First-principles data

formula & space group & theory & conventional cell volume (Z = 4) [Å³] \\
\hline
monoclinic BaBiO3 & C2/m & r2SCAN & 331.4 \\